First-principles data

rhombohedral Pb4InSb3O13 (R3m); DFT (r2SCAN); electron mass (in the ab plane) 0.33 m_e; electron mass (along c) 0.29 m_e
orthorhombic Nb6ZnIn (Cmmm); DFT (r2SCAN); elastic constant (C44) 42.5 GPa; elastic constant (C55) 110 GPa; elastic constant (C66) 109 GPa
SrCuSbOSe2 (P21/m); HSE06 + SOC; undoped conductivity over relaxation time (900 K) 0.00032 ×10¹⁸ per Ω m s
monoclinic AlAsBr6 (C2/m); r2SCAN+rVV10; hole mass (at 4° from a) 2.0 m_e; hole mass (along b) 3.3 m_e; hole mass (at 4° from the normal to the ab plane) 13 m_e